Computed values

Interstitial Co in TaW3 in Immm was studied in DFT-r2SCAN (remark: with the framework broken), where its binding energy for single-Co insertion equals -6.18 eV.